DFT results

LiO12Os3Tl2 (R-3m) by r2SCAN meta-GGA → conventional cell volume (hexagonal axes) 784.1 Å³, number of formula units Z 3
AuPd2 (I4/mmm) by r2SCAN meta-GGA → unit cell volume (6 atoms) 94.54 Å³, volume per atom 15.76 Å³
BBaCuSe3 (C2/m) by r2SCAN meta-GGA → volume of the unit cell 602.0 Å³, number of formula units Z 4
AcNa2STe3Y (Pm) by DFT (PBEsol) → unit cell volume 251.9 Å³, number of atoms in the cell 8
ZrV4Hf (F-43m) by rev-vdW-DF2 → unit cell volume (24 atoms) 385.2 Å³
Pb21BiV6O28(PO4)7 (R3) by r2SCAN+rVV10 → volume of the conventional unit cell (hexagonal axes, 273 atoms) 3939 Å³, volume per atom 14.43 Å³
LaPI (C2/m) by vdW-DF3-opt2 → volume of the conventional unit cell (12 atoms) 398.4 Å³
SbSiTe3 (R-3) by r2SCAN+D4 → volume of the conventional unit cell (hexagonal axes) 982.8 Å³, number of atoms in the cell 30, volume per atom 32.76 Å³
CsKNaSb (P-3m1) by DFT (PBEsol) → cell volume V (8 atoms) 322.3 Å³
PdSbAs (P213) by r2SCAN meta-GGA → unit cell volume (12 atoms) 247.7 Å³
K2CdBr4 (P21) by r2SCAN+rVV10 → volume of the conventional unit cell 476.0 Å³, number of formula units Z 2
C2MoY2 (P42/mnm) by r2SCAN meta-GGA → conventional cell volume (20 atoms) 325.4 Å³
CoF5Mg (C2/c) by r2SCAN+U → unit cell volume 334.9 Å³, number of formula units Z 4
Ag2CdMg (Fm-3m) by DFT (PBEsol) → cell volume V 286.0 Å³, number of formula units Z 4, volume per atom 17.88 Å³
LaCuS2 (Pnma) by DFT (PBEsol) → cell volume 359.2 Å³, number of formula units Z 4, volume per atom 22.45 Å³
Rh2TiZn (Fm-3m) by r2SCAN meta-GGA → unit cell volume 221.0 Å³, number of formula units Z 4
GaHg2V (P4/mmm) by PET-OMat-S (machine-learned potential) → unit cell volume 74.15 Å³, number of atoms in the cell 4, volume per atom 18.54 Å³
AlGaInO6Sc (Cm) by DFT (PBE) → conventional cell volume (Z = 2) 245.0 Å³
ordered Mg0.25Cd0.25Zn0.5Te (P3m1) by PET-MAD-S 1.6 (machine-learned potential) → volume of the conventional unit cell 251.2 Å³, number of atoms in the cell 8
Fe4P4Ta3V (Pm) by PET-OMat-S (machine-learned potential) → unit cell volume 148.8 Å³, number of atoms in the cell 12, volume per atom 12.40 Å³
Al10NbRu2TaTi2 (I4/mmm) by HSE06 hybrid DFT → unit cell volume 488.1 Å³, number of formula units Z 2
Lu3Ir2 (R-3) by r2SCAN meta-GGA → unit cell volume (hexagonal axes) 979.6 Å³, number of formula units Z 9
ZrCo5 (F-43m) by DFT-LDA → unit cell volume 280.6 Å³, number of formula units Z 4
Ga2AlP2As (I-4m2) by DFT (PBEsol) → cell volume 252.5 Å³, number of atoms in the cell 12
VW3 (Fm-3m) by DFT (PBEsol) → conventional cell volume (16 atoms) 240.3 Å³
ordered In0.4Al0.2Ga0.4As0.8Sb0.2 (Cm) by PET-OMAD-S (machine-learned potential) → conventional cell volume 519.7 Å³, number of atoms in the cell 20
NiO24Ti11 (Immm) by r2SCAN+U → unit cell volume 742.3 Å³, number of atoms in the cell 72
Fe8V7O24 (R3) by r2SCAN+U → volume of the conventional unit cell (hexagonal axes, Z = 3) 1204 Å³
GaMn2N (P63/mmc) by r2SCAN meta-GGA → unit cell volume 95.84 Å³, number of formula units Z 2
As2CaSrZn (Cmc21) by r2SCAN+rVV10 → unit cell volume 493.8 Å³, number of formula units Z 4
TcAu2Tl5 (I4/mcm) by r2SCAN meta-GGA → unit cell volume 771.8 Å³, number of atoms in the cell 32
Nb12RuAl3 (Pmmm) by r2SCAN meta-GGA → cell volume V (16 atoms) 276.5 Å³